DFT results

| Compound | Symmetry | Method | Unit cell volume (hexagonal axes) [Å³] | Number of atoms in the cell | Volume per atom [Å³] |
|---|---|---|---|---|---|
| Br$_6$SnZr | R$\bar{3}$, rhombohedral | r²SCAN+D3(BJ)-ATM | 766.1 | 24 | 31.92 |